Computed values

1. hexagonal YSi2(11-20) deposited on rhombohedral InSe(0001): r2SCAN+rVV10 minimum atom–atom distance between film and substrate 3.07 angstrom, potential step due to the interface dipole -0.317 eV
2. cubic ZrN(100) deposited on cubic RbCaF3(110), fit 4: r2SCAN+rVV10 minimum atom–atom distance between film and substrate 2.15 angstrom, potential step due to the interface dipole 0.491 eV
3. cubic LaB6(111) deposited on cubic AlAs(110): r2SCAN+rVV10 minimum atom–atom distance between film and substrate 2.12 angstrom, potential step due to the interface dipole -0.747 eV
4. Fm-3m TaC(100) on Fm-3m SrSe(100), fit 2: r2SCAN+rVV10 minimum atom–atom distance between film and substrate 2.83 angstrom, potential step due to the interface dipole 0.750 eV
5. tetragonal TaP(001) deposited on orthorhombic Sb2Se3(100): r2SCAN+rVV10 minimum atom–atom distance between film and substrate 2.50 angstrom
6. P-6m2 TaN(10-10) on Fm-3m PbS(100): r2SCAN+rVV10 minimum atom–atom distance between film and substrate 3.09 angstrom, potential step due to the interface dipole 1.06 eV
7. Fm-3m Pt(111) on Fd-3m Y2Ti2O7(110): r2SCAN+rVV10 minimum atom–atom distance between film and substrate 2.04 angstrom, potential step due to the interface dipole 1.56 eV
8. P41212 SiO2(100) on Pnma Ca2SiO4(100): r2SCAN+rVV10 minimum atom–atom distance between film and substrate 1.65 angstrom
9. rhombohedral Sb(0001) deposited on tetragonal BaAu2O4(110): r2SCAN+rVV10 minimum atom–atom distance between film and substrate 1.95 angstrom, potential step due to the interface dipole 0.17 eV
10. tetragonal Y2BiO2(001) deposited on rhombohedral MgB9N(0001): r2SCAN+rVV10 minimum atom–atom distance between film and substrate 2.64 angstrom, potential step due to the interface dipole -0.18 eV
11. I4/mcm Zr2Ni(110) on Fm-3m LiBr(100): r2SCAN+rVV10 minimum atom–atom distance between film and substrate 2.89 angstrom, potential step due to the interface dipole 0.45 eV
12. cubic ScPd3(100) deposited on cubic CdSe(100): r2SCAN+rVV10 minimum atom–atom distance between film and substrate 2.56 angstrom, potential step due to the interface dipole -1.85 eV
13. cubic CuS2(110) deposited on rhombohedral BiFeO3(11-20): r2SCAN+rVV10 minimum atom–atom distance between film and substrate 1.90 angstrom, potential step due to the interface dipole 0.00 eV
14. cubic ZrB12(111) deposited on triclinic CaGe2O5(010): r2SCAN+rVV10 minimum atom–atom distance between film and substrate 1.43 angstrom, potential step due to the interface dipole 1.20 eV
15. cubic MgSc2S4(110) deposited on cubic C(110): r2SCAN+rVV10 minimum atom–atom distance between film and substrate 1.84 angstrom
16. rhombohedral Sb(01-15) deposited on monoclinic La2Si2O7(100): r2SCAN+rVV10 minimum atom–atom distance between film and substrate 3.21 angstrom, potential step due to the interface dipole 0.52 eV
17. R-3m LiPb(10-11) on Cm InGa3N4(010) [wurtzite (11-20)]: r2SCAN+rVV10 minimum atom–atom distance between film and substrate 1.85 angstrom, potential step due to the interface dipole -1.50 eV
18. tetragonal NbAs(101) deposited on tetragonal ZnAl2Te4(100): r2SCAN+rVV10 minimum atom–atom distance between film and substrate 2.44 angstrom, potential step due to the interface dipole -0.85 eV
19. I4/mmm MoSi2(001) on P42/mcm AgTaF6(001): r2SCAN+rVV10 minimum atom–atom distance between film and substrate 1.88 angstrom, potential step due to the interface dipole 0.35 eV
20. hexagonal Mg(0001) deposited on monoclinic Co2Al9(101): r2SCAN+rVV10 minimum atom–atom distance between film and substrate 2.48 angstrom, ΔΦ (film relative to the substrate) -0.348 eV
21. Ima2 Sr2In2O5(100) on P4mm PbTiO3(210): r2SCAN+rVV10 minimum atom–atom distance between film and substrate 1.81 angstrom, potential step due to the interface dipole -1.34 eV
22. Pm-3m HoRh(110) on I-42d SiO2(001): r2SCAN+rVV10 minimum atom–atom distance between film and substrate 2.11 angstrom
23. tetragonal Hf5Te4(100) deposited on cubic CaF2(110): r2SCAN+rVV10 minimum atom–atom distance between film and substrate 2.15 angstrom, potential step due to the interface dipole 2.22 eV
24. monoclinic Ta6S(001) deposited on trigonal La2O2S(0001): r2SCAN+rVV10 minimum atom–atom distance between film and substrate 1.97 angstrom